DFT results

| Crystal | Theory | Remark | Valence band offset (film relative to the substrate) [eV] | Conduction band offset (film relative to the substrate) [eV] |
|---|---|---|---|---|
| B3 BeTe(110)/cubic Mg3NF3(100) junction | r2SCAN+rVV10 with HSE06 band edges | - | 2.10 | -1.00 |
| cubic Si(110)/tetragonal ZnSnP2(110) junction | HSE06 | not checked against measurements | 0.07 | -0.53 |
| orthorhombic YAlO3(100)/trigonal SiO2(10-10) junction, coincidence cell 2 | r2SCAN+rVV10 with HSE06 band edges | - | 1.42 | 0.908 |
| cubic BaS(100)/tetragonal MgF2(100) junction | r2SCAN+rVV10 with HSE06 band edges | - | 4.68 | -1.89 |
| P21/c ZrO2(111) on P4/nmm PrOI(001) | r2SCAN+rVV10 with HSE06 band edges | 4f levels left out | -0.739 | 0.142 |
| R-3m SrCN2(01-12) on P-3m1 CaMg2Sb2(0001) | r2SCAN+rVV10 with HSE06 band edges | - | -3.07 | 0.17 |
| orthorhombic CaTiO3(010)/tetragonal Ba3SiO5(110) junction, coincidence cell 2 | r2SCAN+rVV10 with HSE06 band edges | - | -0.763 | -1.78 |
| P2/c GdTaO4(001) on P63mc InN(10-10) | r2SCAN+rVV10 with HSE06 band edges | 4f levels left out | -2.10 | 2.82 |
| orthorhombic CaB2O4(001)/cubic ZnGa2O4(110) junction | r2SCAN+rVV10 with HSE06 band edges | - | -0.403 | 2.40 |
| cubic KMgF3(110)/cubic HfO2(110) junction | r2SCAN+rVV10 with HSE06 band edges | - | -2.76 | 1.61 |
| cubic GaAs(110)/cubic SrZrO3(100) junction, coincidence cell 3 | r2SCAN+rVV10 with HSE06 band edges | - | 2.53 | -1.01 |
| stannite-type Cu2CdGeTe4(001)/cubic InP(110) junction | r2SCAN+rVV10 with HSE06 band edges | - | 0.80 | -0.05 |
| B1 KF(100)/orthorhombic K2PtS2(011) junction | r2SCAN+rVV10 with HSE06 band edges | - | -4.43 | 1.57 |
| orthorhombic Sr3Sn2O7(100)/cubic NaCl(100) junction | r2SCAN+rVV10 with HSE06 band edges | - | 1.30 | -1.25 |
| orthorhombic ScAlN2(010) [wurtzite (10-10)]/cubic perovskite RbGeI3(110) junction | r2SCAN+rVV10 with HSE06 band edges | - | -3.18 | 0.67 |
| P-3m1 Ge2As2Te5(0001) on P41212 SiO2(001) | r2SCAN+rVV10 with HSE06 band edges | - | 3.74 | -3.36 |
| hexagonal CaIn2P2(10-10)/cubic CsAu(110) junction | r2SCAN+rVV10 with HSE06 band edges | - | 1.64 | 1.71 |
| chalcopyrite MgGeP2(001)/tetragonal InGaAs2(001) [zincblende (100)] junction | r2SCAN+rVV10 with HSE06 band edges | not checked against measurements | -0.80 | 0.72 |
| cubic CsHgF3(110)/cubic GaN(110) junction | r2SCAN+rVV10 with HSE06 band edges | - | -1.78 | -2.45 |
| cubic BAs(110)/monoclinic La2SiO5(010) junction | r2SCAN+rVV10 with HSE06 band edges | - | 2.41 | -2.08 |
| Pnma PrScO3(101) on Fm-3m RbH(100) | r2SCAN+rVV10 with HSE06 band edges | 4f levels left out | -1.04 | 1.12 |
| hexagonal InN(11-20)/tetragonal ZnSnP2(101) junction | r2SCAN+rVV10 with HSE06 band edges | - | -1.22 | -2.25 |
| Fm-3m ScN(100) on F-43m CdSe(100) | r2SCAN+rVV10 with HSE06 band edges | - | 1.25 | 0.78 |
| rhombohedral TlErS2(0001)/hexagonal CdSe(11-20) junction | r2SCAN+rVV10 with HSE06 band edges | 4f levels left out | 1.31 | 1.66 |
| Fm-3m Mg2Ge(110) on P42/mnm SnO2(110) | r2SCAN+rVV10 with HSE06 band edges | - | 3.51 | 1.08 |
| Pm-3m RbAu(110) on Pm-3m RbHgF3(110) | r2SCAN+rVV10 with HSE06 band edges | - | 2.35 | 0.31 |
| tetragonal ZnSnAs2(110)/tetragonal CdSnAs2(110) junction | r2SCAN+rVV10 with HSE06 band edges | not checked against measurements | 0.00 | 0.45 |
| P21/c XeF4(10-2) on R-3m CdCN2(11-20) | r2SCAN+rVV10 with HSE06 band edges | - | -2.82 | -1.77 |
| orthorhombic PtO2(100)/orthorhombic GeSe(100) junction | r2SCAN+rVV10 with HSE06 band edges | - | -1.28 | -0.49 |
| P63/mmc LiO(11-20) on Ia-3 Dy2O3(110) | r2SCAN+rVV10 with HSE06 band edges | 4f levels left out | 0.05 | -1.08 |
| cubic GaN(110)/spinel MgSc2S4(110) junction | r2SCAN+rVV10 with HSE06 band edges | - | -0.12 | 0.27 |
| tetragonal Na3PaF8(110)/monoclinic Cu2SnS3(010) junction | r2SCAN+rVV10 with HSE06 band edges | - | -4.45 | 1.25 |